Calculated properties

Calculations on DyPdIn (No. 189) with r2SCAN meta-GGA yield a superconducting temperature at other mu star without 4f moments (0.10) of 5.5 K and a superconducting temperature at other mu star without 4f moments (0.16) of 3.3 K.
With r2SCAN meta-GGA, we obtain for CsCl-type TmCd a superconducting temperature at other mu star without 4f moments (0.10) of 0.13 K and a superconducting temperature at other mu star without 4f moments (0.16) of 0.00 K.
Calculations on Pr2MoC2 (No. 136) with r2SCAN meta-GGA yield a superconducting temperature at other mu star without 4f moments (0.10) of 3.0 K and a superconducting temperature at other mu star without 4f moments (0.16) of 0.88 K.